DFT results

1. Gd5Y11O24 in P1: r2SCAN meta-GGA net moment 0.2 μB/atom
2. SrFe2PN in Cmcm: r2SCAN meta-GGA net moment 0.0 μB/atom
3. CrMoS4 in P-6m2: r2SCAN+rVV10 net moment 0.0 μB/atom
4. GaSiAsO5 in P21: r2SCAN+rVV10 net moment 0.0 μB/atom
5. Mg2MnO3 in Immm: r2SCAN+U net moment 0.0 μB/atom
6. tetragonal SnF2: r2SCAN+rVV10 net moment 0.0 μB/atom
7. Sc2ZrFe4Si4 in Immm: r2SCAN meta-GGA net moment 0.0 μB/atom
8. PdIn6Sn2 in C2: r2SCAN+rVV10 net moment 0.0 μB/atom
9. Cs3La3PuTe8 in R-3m: r2SCAN+rVV10 net moment 0.0 μB/atom
10. InAl2TiO6 in Pnnm: r2SCAN+U net moment 0.0 μB/atom
11. CoNi2Ag3Al6 in Pm: r2SCAN meta-GGA net moment 0.1 μB/atom
12. RuI3 in P-31m, freestanding sheet, 1-layer: r2SCAN+D3(BJ) net moment 0.2 μB/atom